1. Os/Si(111) stack: DFT (r2SCAN) interface energy 1.00 J/m²
2. Rb4NaPa3Se8 (R-3m): r2SCAN+rVV10 shifted to the HSE06 gap calculated onset above band gap 0.17 eV, onset of direct absorption at 10 per μm 3.01 eV, direct absorption at 589 nm 1.6 per μm, efficiency of an ideal solar cell 0.5 μm thick by direct absorption 0.7 %